First-principles data

When GaIn3Cd2O8 [R-3m] is calculated with MACE-MPA-0 (machine-learned potential), the volume of the conventional unit cell (hexagonal axes) is 579.1 Å³, the number of atoms in the cell is 42 and the volume per atom is 13.79 Å³.
When Pt3HfSi4 [Pm] is calculated with PET-OMat-S (machine-learned potential), the volume of the conventional unit cell (Z = 1) is 131.7 Å³.
When Mo3NbS5Se3 [P3m1] is calculated with rev-vdW-DF2, the volume of the conventional unit cell (12 atoms) is 229.6 Å³.
When WBaS4 [I41/amd] is calculated with PET-MAD-S 1.6 (machine-learned potential), the volume of the conventional unit cell (Z = 4) is 772.2 Å³.
When Pt5Li14B10C10 [P3m1] is calculated with r2SCAN+D4, the volume of the conventional unit cell (Z = 1) is 350.2 Å³.
We ran r2SCAN meta-GGA on Gd7O12 [R-3] and found that its volume of the conventional unit cell (hexagonal axes) is 836.8 Å³ and its number of atoms in the cell is 57.
We ran MACE-MPA-0 (machine-learned potential) on TaScCa2O6 [I4/m] and found that its volume of the conventional unit cell is 254.7 Å³ and its number of atoms in the cell is 20.
We ran GFN1-xTB (tight binding) on Pt3Se4S4 [R3] and found that its volume of the conventional unit cell (hexagonal axes) is 583.6 Å³, its number of formula units Z is 3 and its volume per atom is 17.69 Å³.
When Pt3CoGe4 [Pm] is calculated with r2SCAN meta-GGA, the volume of the conventional unit cell is 123.8 Å³ and the number of atoms in the cell is 8.
When NaMn11Ge11O32(CO4) [P1] is calculated with HSE06 hybrid DFT, the volume of the conventional unit cell is 706.2 Å³ and the number of formula units Z is 1.
We ran r2SCAN+rVV10 on WSc2MgTe6 [P-1] and found that its volume of the conventional unit cell is 1118 Å³, its number of formula units Z is 4 and its volume per atom is 27.94 Å³.
We ran r2SCAN meta-GGA on RbFrO4 [C2/m] and found that its volume of the conventional unit cell is 258.2 Å³ and its number of formula units Z is 2.
When ThAc2N2 [P-3m1] is calculated with r2SCAN meta-GGA, the volume of the conventional unit cell (Z = 1) is 123.6 Å³ and the volume per atom is 24.71 Å³.
We ran r2SCAN+rVV10 on EuCaSb [I4/mmm] and found that its volume of the conventional unit cell (12 atoms) is 387.6 Å³.
We ran r2SCAN meta-GGA on InCuNb2 [P4/mmm] and found that its volume of the conventional unit cell (Z = 1) is 68.36 Å³.
We ran r2SCAN meta-GGA on Mo5Lu [P4/mmm] and found that its volume of the conventional unit cell is 101.8 Å³, its number of atoms in the cell is 6 and its volume per atom is 16.96 Å³.